Simulation summary

Compound  Space group  Theory  Electronic permittivity in r2SCAN
monoclinic ordered GeSe0.5S0.5  P21/m  r2SCAN, on the structure from r2SCAN+rVV10  11.80